Computed values

triclinic Hf3TiO8 (space group P-1), titanium vacancy, under the most favorable growth conditions for the defect by r²SCAN with HSE06 band edges (remark: further charges may be stable) → formation energy (charge +1, Fermi level at VBM) 5.24 eV, formation energy (charge 0, Fermi level at VBM) 5.81 eV, formation energy (charge -1, Fermi level at VBM) 7.74 eV, formation energy (charge -2, Fermi level at VBM) 9.68 eV, formation energy (charge -3, Fermi level at VBM) 11.31 eV, formation energy (charge -4, Fermi level at VBM) 13.29 eV
tetragonal AgPd2Zn (space group P4/mmm), P4/mmm symmetry prior to optimization by rMS-RPBEl → computed E_gap 0.00 eV
monoclinic K3Bi2PuTe6 (space group C2/m) by r²SCAN+rVV10 → computed E_gap 1.01 eV
hexagonal TiZn3 (space group P63/mmc) by r2SCAN → C11 176 GPa, C12 99.7 GPa, C13 63.1 GPa, C33 235 GPa, C44 50.1 GPa
monoclinic Ca3Ag4In7 (space group C2/m) by r2SCAN → ΔEf -0.36 eV/atom
monoclinic BaSrBi2O6 (space group P21) by r²SCAN+SOC (remark: The undoped crystal's own electrons and holes change the coefficient by 10 μV/K or more up to 10¹⁸ per cm³ at 600 K and up to 10¹⁹ at 900 K, and the second set's often at heavier doping and lower temperature too. Those values, of which some even have their sign reversed, hang on the gap, and on giving electrons and holes the same relaxation time. r2SCAN usually makes a gap too narrow. HSE06 gives these bands a gap of 1.00 eV) → intrinsic charge-carrier density (ni, 600 K) 3.1e+17 per cm³, intrinsic charge-carrier density (ni, 900 K) 4e+18 per cm³
tetragonal Na3TaS4 (space group I-42m) by MACE-MPA-0 (machine-learned potential) → volume per atom 29.1 Å³ per atom
orthorhombic SrPdAl4 (space group Cmcm) by r2SCAN → 450 nm reflectance 63 %, 550 nm reflectance 62 %, 633 nm reflectance 64 %, 650 nm reflectance 64 %
TiGeO4 (space group Cmmm), electrons by r²SCAN+SOC → thermopower S with 1e+18 carriers/cm³ at 600 K -544 uV/K, thermopower S with 1e+19 carriers/cm³ at 600 K -348 uV/K, thermopower S with 1e+20 carriers/cm³ at 600 K -169 uV/K, thermopower S with 1e+21 carriers/cm³ at 600 K -71 uV/K
Sr2BiNbO6 (space group C2/m) by r2SCAN → computed direct band gap 2.385 eV
orthorhombic Zr3RuO (space group Cmcm) by r2SCAN → interband contribution to ε2 at 3 eV 14, interband contribution to ε2 at 5 eV 11
a-SiO2-Al2O3 (molar ratio 83.7:16.3) by r2SCAN (remark: a learned potential made the glass) → per-atom formation energy -2.948 eV/atom